{"compound": "YBiO2S", "space_group": "P21/m", "method": "DFT-r2SCAN", "calculated E_g (direct) [eV]": 3.09, "calculated electronic band gap E_g with SOC included [eV]": 2.23}
{"compound": "KBa2ReO6", "space_group": "P21/c", "method": "DFT-HSE06", "calculated E_g (direct) [eV]": 3.60, "calculated electronic band gap E_g with SOC included [eV]": 3.45, "calculated smallest direct gap including spin–orbit coupling (SOC) [eV]": 3.54}
{"compound": "Sr4Bi2O", "space_group": "I4/mmm", "method": "DFT-HSE06", "calculated E_g (direct) [eV]": 1.60, "calculated electronic band gap E_g with SOC included [eV]": 0.87}
{"compound": "Cu3TiBr2F6", "space_group": "C2/m", "method": "DFT-HSE06", "calculated E_g (direct) [eV]": 0.62}